DFT results

With DFT (r2SCAN), we obtain for SrMn6O12F in P1, No. 1 (remark: the magnetic order is undecided) a magnetic moment of 11.0 μB per formula unit. With HSE06+D3, we obtain for NaSbS2 in C2/m a magnetic moment of 0.00 μB per formula unit. With r2SCAN+rVV10, we obtain for CsCoFeTe3 in Ama2, No. 40 a magnetic moment of 0.00 μB per formula unit. With DFT (r2SCAN), we obtain for PdGa2 in Fm-3m, No. 225 a magnetic moment of 0.00 μB per formula unit.